Calculated properties

* Al9Co2Sc3 [Immm]: r2SCAN total moment μ_tot 0.00 μB per formula unit
* NiThAs2 [P4/nmm]: r2SCAN (remark: the magnetic order is undecided) total moment μ_tot 0.26 μB per formula unit
* orthorhombic Al6Mn: LDA total moment μ_tot 0.00 μB per formula unit
* MgMnB2O5 [P-1]: HSE06 total moment μ_tot 0.00 μB per formula unit
* In3Ni7 [C2/m]: r2SCAN total moment μ_tot 0.00 μB per formula unit
* TeO3 [C2/c]: r2SCANh total moment μ_tot 0.00 μB per formula unit
* gamma-dicalcium silicate: r2SCAN+U total moment μ_tot 0.00 μB per formula unit
* cubic barium stannate [Pm-3m]: r2SCAN+rVV10 total moment μ_tot 0.00 μB per formula unit
* HfCuO3 [R3c]: PBEsol+SOC (remark: another spin order may be lower) total moment μ_tot 0.97 μB per formula unit
* AlRuCrHf [F-43m]: r2SCAN total moment μ_tot 3.0 μB per formula unit
* cubic thallium iodide: r2SCAN+rVV10 total moment μ_tot 0.00 μB per formula unit
* FeTa5 [C2/m]: r2SCAN total moment μ_tot 0.44 μB per formula unit
* InAu3La4 [Pmm2]: r2SCAN total moment μ_tot 0.35 μB per formula unit
* V3SnC2Ge2 [Pmm2]: SOGGA (remark: another spin order may be lower) total moment μ_tot 1.19 μB per formula unit
* TaZr2C2N [P-3m1]: r2SCAN total moment μ_tot 0.00 μB per formula unit
* KBa2H2I3 [I4/mmm]: r2SCAN total moment μ_tot 0.00 μB per formula unit
* CdBrCl [I4/m]: r2SCAN+rVV10 total moment μ_tot 0.00 μB per formula unit
* Pt2FeV [Pmmn]: BEEF-vdW (remark: doubtful) total moment μ_tot 1.83 μB per formula unit
* MnRb2Se3 [Cmcm]: r2SCAN+rVV10 total moment μ_tot 3.0 μB per formula unit
* V3P [P42/n]: r2SCAN total moment μ_tot 0.00 μB per formula unit
* Mn2Ni3Co [P3m1]: HSEsol (remark: doubtful: the cell isn't fully relaxed; another spin order may be lower) total moment μ_tot 12.17 μB per formula unit
* Cd5Te4Se [P3m1]: r2SCAN+rVV10 total moment μ_tot 0.00 μB per formula unit
* MnPt5 [P4/mmm]: r2SCAN+SOC (remark: not the ground state) total moment μ_tot 4.01 μB per formula unit
* Ni16O31F [P3m1]: r2SCAN (remark: the magnetic order is undecided) total moment μ_tot 1.00 μB per formula unit
* B2 ErMg: PBEsol+U (remark: other calculations of this phase find no net moment) total moment μ_tot 3.19 μB per formula unit
* SnNa4O3 [Cc]: r2SCAN total moment μ_tot 0.00 μB per formula unit
* Ti4Cr2Ba2O13 [C2/m]: r2SCAN+U total moment μ_tot 0.00 μB per formula unit
* Ba2Ta4Se3S5 [Pm]: r2SCAN+rVV10 total moment μ_tot 0.00 μB per formula unit
* Zn3Sm [P6_3/mmc]: PBE (remark: 4f moments left out) total moment μ_tot 0.00 μB per formula unit
* VHfGe [I4/mmm]: r2SCAN total moment μ_tot 0.00 μB per formula unit
* Fe6ScGe4As2 [P6/mmm]: PBE total moment μ_tot 0.00 μB per formula unit
* nickel carbodiimide [R-3m]: revPBE0 total moment μ_tot 0.00 μB per formula unit